trigonal Ni9Si2As in P-3m1, trigonal by r²SCAN → bulk modulus B0 229 GPa
Ca3Ga2O6 in I4/mmm by r²SCAN → hole effective mass mh* harmonically averaged over directions 1.076 m_0
monoclinic Tl3ScIn2Se6 in C2/m, monoclinic by r2SCAN+rVV10 → shear modulus of elasticity 24 GPa, elastic modulus 62 GPa
orthorhombic Ag2SnTe2S in Cmc21, orthorhombic by r²SCAN → mass density 5.70 g/cm³, formation energy with respect to competing phases 40 meV/atom, atomization energy per atom 2.93 eV/atom
Ge/Si0.71875Ge0.28125 on Si(001) by HSE06 + spin-orbit coupling → conduction band offset (Si0.71875Ge0.28125 relative to Ge) -0.306 eV, valence band offset (Ge relative to Si0.71875Ge0.28125) 0.766 eV, computed band gap of Ge 0.455 eV, computed band gap of Si0.71875Ge0.28125 0.915 eV
tetragonal LaAg4In2 in I4/mmm, tetragonal by r²SCAN → EFG tensor eigenvalue Vzz for La -3.70 ×10²¹ V/m², ηQ(La) 0.00, modulus of the lanthanum nuclear quadrupole coupling e²Qq/h 18.4 MHz, highest nuclear quadrupole resonance frequency of lanthanum 3.95 MHz, EFG tensor eigenvalue Vzz for Ag 1.40 ×10²¹ V/m², ηQ(Ag) 0.00
MgCd3TeS2Se in Pm by MS1 → hole effective mass mh* harmonically averaged over directions 0.451 m_0, energy relative to the composition-weighted average of MgCd3S3Se and MgCd3Te3Se in their Pm forms 24.69 meV/atom
Y2InAs in Cmcm by r2SCAN+rVV10 → avg. Im ε_inter for λ from 800 to 2500 nm 8.9
monoclinic TaVSi6C8 in Pm, monoclinic, +1.5% axial strain in the [100] direction by r²SCAN → reflectance at 589 nm 29.43 %, refractive index n (λ = 589 nm) 3.311, extinction coefficient at 589 nm 0.426, refractive index n (λ = 193 nm) 2.917, extinction coefficient at 193 nm 1.445
V6RhGe in Pm-3 by r²SCAN → D(EF) 1.10 per eV per atom
hexagonal Sc2NiAs2 in P63/mmc, hexagonal by r²SCAN → closest Ni–As contact distance 2.28 Å, closest Sc–As contact distance 2.74 Å
monoclinic CrVF5 in C2/c, monoclinic by r2SCAN+U → average Cr Bader charge 1.67 e, average V Bader charge 2.13 e, average F Bader charge -0.76 e
Hf2N2S(0001)/SrGd2O4(100) heterojunction by r2SCAN+rVV10 with HSE06 band edges (remark: 4f levels left out) → valence band offset (Hf2N2S relative to SrGd2O4) 1.69 eV, conduction band offset (Hf2N2S relative to SrGd2O4) -1.65 eV
monoclinic FrIrF6 in C2/m, monoclinic by r²SCAN → EFG tensor eigenvalue Vzz for Fr 12.0 ×10²¹ V/m², ηQ(Fr) 0.43
monoclinic Mg5In5Sn2 in C2/m, monoclinic by r²SCAN → ħω_p 6.87 eV, rms electron group velocity at EF 10.8 ×10⁵ m/s, ρ0λ product 11.9 ×10⁻¹⁶ Ω m², lowest free-carrier plasma energy 6.54 eV, plasma frequency along the direction where it is highest 7.29 eV, ρ0λ along the best axis 10.4 ×10⁻¹⁶ Ω m²
cubic Ti3Zn2O in P4132, cubic by r²SCAN → shear modulus of elasticity 102 GPa, elastic modulus 249 GPa